Computed values

r²SCAN+SOC run on Ag6InSn [P-6m2] finished: unit cell volume (8 atoms) = 148.6 Å³
r²SCAN run on La8Ir3 [R-3] finished: unit cell volume (hexagonal axes, 33 atoms) = 1095 Å³, volume per atom = 33.18 Å³
r²SCAN run on Sc2TaCO2 [P63/mmc] finished: unit cell volume (12 atoms) = 139.4 Å³
r²SCAN+rVV10 run on SrK2S2 [P-3m1] finished: unit cell volume (5 atoms) = 148.8 Å³, volume per atom = 29.75 Å³
GGA-PBE run on ordered ZnSe0.75S0.25 [P-43m] finished: unit cell volume = 180.8 Å³, number of atoms in the cell = 8
PET-MAD-S 1.6 (machine-learned potential) run on Pt4SnSi3S4 [P1] finished: unit cell volume (12 atoms) = 206.7 Å³
GGA-PBEsol run on Sc2Ti2O7 [C2/m] finished: unit cell volume = 286.2 Å³, number of atoms in the cell = 22
PET-OMat-S (machine-learned potential) run on La8Y2Sb2SeS3 [C2/m] finished: unit cell volume = 977.4 Å³, number of atoms in the cell = 32
MACE-MPA-0 (machine-learned potential) run on AgAuIn2Te8 [P-1] finished: unit cell volume (Z = 1) = 370.4 Å³
r²SCAN+rVV10 run on PtSiSb [Pbca] finished: unit cell volume (Z = 8) = 463.7 Å³
optB88-vdW run on BaTa2Se4 [Pbcm] finished: unit cell volume (28 atoms) = 707.0 Å³
r²SCAN run on Na2Li4Si2O7 [C2] finished: unit cell volume (Z = 2) = 329.1 Å³
SCAN run on PdCu [P-6m2] finished: unit cell volume (Z = 1) = 26.50 Å³
GGA-PBEsol run on pyrite-type CdSe2 finished: unit cell volume (12 atoms) = 289.1 Å³, volume per atom = 24.09 Å³
r²SCAN run on NdFeB4 [Pbam] finished: unit cell volume (24 atoms) = 248.2 Å³
GGA-PBEsol run on MgHfBi [P4/nmm] finished: unit cell volume = 140.3 Å³, number of formula units Z = 2
r²SCAN+U+rVV10 run on C2H10Cr2N2O7 [C2/c] finished: unit cell volume (92 atoms) = 814.2 Å³
LAK run on TaNb3Bi4 [Pmm2] finished: unit cell volume = 192.8 Å³, number of formula units Z = 1, volume per atom = 24.10 Å³
PW91 run on HfGa2 [P6/mmm] finished: unit cell volume = 52.92 Å³, number of formula units Z = 1
PET-OMat-S (machine-learned potential) run on Ti2Co2Cu [P4/mbm] finished: unit cell volume (Z = 2) = 132.6 Å³
GGA-PBE run on ordered Ge0.5Si0.5O2 [P21] finished: unit cell volume = 173.3 Å³, number of atoms in the cell = 12
r²SCAN+rVV10 run on Zr5SSe4Te5 [P3m1] finished: unit cell volume (15 atoms) = 419.4 Å³, volume per atom = 27.96 Å³
GGA-PBE run on TaZrN [P4/nmm] finished: unit cell volume (Z = 2) = 89.44 Å³
GGA-PBEsol run on Sc4Zn3Si [R-3m] finished: unit cell volume (hexagonal axes, Z = 3) = 423.2 Å³